Simulation summary

MgSbO2F [P21/m] by r2SCAN+rVV10 => cell volume V (Z = 2) 130.9 Å³, volume per atom 13.09 Å³
Ba6Mg6As5PH6 [P31m] by HSE06 hybrid DFT => unit cell volume (Z = 1) 530.2 Å³
Pu2Pt2Ge [P4/mbm] by HSE06 hybrid DFT (remark: not the ground state; doubtful: the cell isn't fully relaxed) => unit cell volume (Z = 2) 221.8 Å³
SrMn3O4 [R-3m] by r2SCAN+U => volume of the unit cell (hexagonal axes) 295.0 Å³, number of atoms in the cell 24, volume per atom 12.29 Å³
LaAuPb [P63mc] by DFT (PBEsol) => unit cell volume 157.9 Å³, number of formula units Z 2
EuCu4Sn2 [I4/mcm] by HISS => volume of the unit cell (Z = 4) 518.7 Å³
MnAuS2 [P-6m2] by r2SCAN meta-GGA => unit cell volume (Z = 1) 76.96 Å³
ThIrSn [P-62m] by r2SCAN meta-GGA => unit cell volume 204.3 Å³, number of atoms in the cell 9